Calculated properties

Within r2SCAN + spin-orbit coupling, free carriers (electrons) in PrCuPb [P6<sub>3</sub>/mmc] (remark: The undoped crystal's own electrons and holes change the coefficient by 10 μV/K or more up to 10²¹ per cm³ at 300 K, up to 10²¹ at 600 K and up to 10²¹ at 900 K, and the second set's often at heavier doping and lower temperature too. Those values hang on the overlap, and on giving electrons and holes the same relaxation time. r2SCAN can close a real gap. In the DFT code and without spin-orbit coupling, HSE06 gives these bands no gap) is found to have a Seebeck coefficient at 900 K and a carrier concentration of 1e+18 cm⁻³ of -22 μV K⁻¹, a Seebeck coefficient at 900 K and a carrier concentration of 1e+19 cm⁻³ of -22 μV K⁻¹, a Seebeck coefficient at 900 K and a carrier concentration of 1e+20 cm⁻³ of -23 μV K⁻¹ and a Seebeck coefficient at 900 K and a carrier concentration of 1e+21 cm⁻³ of -28 μV K⁻¹. Within r2SCAN + spin-orbit coupling, p-type carriers in zinc-blende MgSe [F-43m] is found to have a Seebeck coefficient at 900 K and a carrier concentration of 1e+18 cm⁻³ of 785 μV K⁻¹, a Seebeck coefficient at 900 K and a carrier concentration of 1e+19 cm⁻³ of 587 μV K⁻¹, a Seebeck coefficient at 900 K and a carrier concentration of 1e+20 cm⁻³ of 391 μV K⁻¹ and a Seebeck coefficient at 900 K and a carrier concentration of 1e+21 cm⁻³ of 210 μV K⁻¹. Free carriers (electrons) in Ga<sub>2</sub>Al<sub>2</sub>As<sub>2</sub>O<sub>9</sub> [Pbam] was studied in r2SCAN + spin-orbit coupling, where its Seebeck coefficient at 900 K and a carrier concentration of 1e+18 cm⁻³ equals -617 μV K⁻¹, its Seebeck coefficient at 900 K and a carrier concentration of 1e+19 cm⁻³ equals -419 μV K⁻¹, its Seebeck coefficient at 900 K and a carrier concentration of 1e+20 cm⁻³ equals -228 μV K⁻¹ and its Seebeck coefficient at 900 K and a carrier concentration of 1e+21 cm⁻³ equals -77 μV K⁻¹. Free carriers (electrons) in TeSe<sub>5</sub> [C2] was studied in HSE06 + spin-orbit coupling, where its Seebeck coefficient at 900 K and a carrier concentration of 1e+18 cm⁻³ equals -581 μV K⁻¹, its Seebeck coefficient at 900 K and a carrier concentration of 1e+19 cm⁻³ equals -388 μV K⁻¹, its Seebeck coefficient at 900 K and a carrier concentration of 1e+20 cm⁻³ equals -222 μV K⁻¹ and its Seebeck coefficient at 900 K and a carrier concentration of 1e+21 cm⁻³ equals -122 μV K⁻¹. Within HSE06 + spin-orbit coupling, holes in C12H12Br2CdN2O2 [P-1] (remark: The holes are so heavy that they may hop rather than move in bands, which the calculation assumes) is found to have a Seebeck coefficient at 900 K and a carrier concentration of 1e+18 cm⁻³ of 778 μV K⁻¹, a Seebeck coefficient at 900 K and a carrier concentration of 1e+19 cm⁻³ of 580 μV K⁻¹, a Seebeck coefficient at 900 K and a carrier concentration of 1e+20 cm⁻³ of 381 μV K⁻¹ and a Seebeck coefficient at 900 K and a carrier concentration of 1e+21 cm⁻³ of 178 μV K⁻¹. Within HSE06 + spin-orbit coupling, free carriers (electrons) in HfGeTe [P4/nmm] is found to have a Seebeck coefficient at 900 K and a carrier concentration of 1e+21 cm⁻³ of 6 μV K⁻¹. Within r2SCAN + spin-orbit coupling, free carriers (electrons) in Y<sub>2</sub>Si<sub>2</sub>O<sub>7</sub> [Pnma] is found to have a Seebeck coefficient at 900 K and a carrier concentration of 1e+18 cm⁻³ of -553 μV K⁻¹, a Seebeck coefficient at 900 K and a carrier concentration of 1e+19 cm⁻³ of -357 μV K⁻¹, a Seebeck coefficient at 900 K and a carrier concentration of 1e+20 cm⁻³ of -175 μV K⁻¹ and a Seebeck coefficient at 900 K and a carrier concentration of 1e+21 cm⁻³ of -56 μV K⁻¹. Free carriers (electrons) in YMoN<sub>3</sub> [Ama2] was studied in r2SCAN + spin-orbit coupling (remark: The undoped crystal's own electrons and holes change the coefficient by 10 μV/K or more up to 10¹⁸ per cm³ at 900 K, and the second set's often at heavier doping and lower temperature too. Those values hang on the gap, and on giving electrons and holes the same relaxation time. r2SCAN usually makes a gap too narrow. HSE06 gives these bands a gap of 1.98 eV), where its Seebeck coefficient at 900 K and a carrier concentration of 1e+18 cm⁻³ equals -626 μV K⁻¹, its Seebeck coefficient at 900 K and a carrier concentration of 1e+19 cm⁻³ equals -452 μV K⁻¹, its Seebeck coefficient at 900 K and a carrier concentration of 1e+20 cm⁻³ equals -256 μV K⁻¹ and its Seebeck coefficient at 900 K and a carrier concentration of 1e+21 cm⁻³ equals -76 μV K⁻¹. Within HSE06 + spin-orbit coupling, free carriers (electrons) in HgP<sub>2</sub> [R3m] is found to have a Seebeck coefficient at 900 K and a carrier concentration of 1e+18 cm⁻³ of -258 μV K⁻¹, a Seebeck coefficient at 900 K and a carrier concentration of 1e+19 cm⁻³ of -374 μV K⁻¹ and a Seebeck coefficient at 900 K and a carrier concentration of 1e+21 cm⁻³ of -91 μV K⁻¹. Free carriers (electrons) in Bi<sub>4</sub>V<sub>2</sub>O<sub>11</sub> [P-1] was studied in HSE06 + spin-orbit coupling, where its Seebeck coefficient at 900 K and a carrier concentration of 1e+18 cm⁻³ equals -720 μV K⁻¹, its Seebeck coefficient at 900 K and a carrier concentration of 1e+19 cm⁻³ equals -522 μV K⁻¹, its Seebeck coefficient at 900 K and a carrier concentration of 1e+20 cm⁻³ equals -325 μV K⁻¹ and its Seebeck coefficient at 900 K and a carrier concentration of 1e+21 cm⁻³ equals -134 μV K⁻¹. Within r2SCAN + spin-orbit coupling, free carriers (electrons) in Mg<sub>3</sub>Si<sub>9</sub>B<sub>36</sub>C [R3m] is found to have a Seebeck coefficient at 900 K and a carrier concentration of 1e+18 cm⁻³ of -628 μV K⁻¹, a Seebeck coefficient at 900 K and a carrier concentration of 1e+19 cm⁻³ of -440 μV K⁻¹, a Seebeck coefficient at 900 K and a carrier concentration of 1e+20 cm⁻³ of -248 μV K⁻¹ and a Seebeck coefficient at 900 K and a carrier concentration of 1e+21 cm⁻³ of -96 μV K⁻¹. Within HSE06 + spin-orbit coupling, p-type carriers in CuS<sub>2</sub>F [C222<sub>1</sub>] is found to have a Seebeck coefficient at 900 K and a carrier concentration of 1e+18 cm⁻³ of -6 μV K⁻¹, a Seebeck coefficient at 900 K and a carrier concentration of 1e+19 cm⁻³ of -6 μV K⁻¹, a Seebeck coefficient at 900 K and a carrier concentration of 1e+20 cm⁻³ of -4 μV K⁻¹ and a Seebeck coefficient at 900 K and a carrier concentration of 1e+21 cm⁻³ of 13 μV K⁻¹.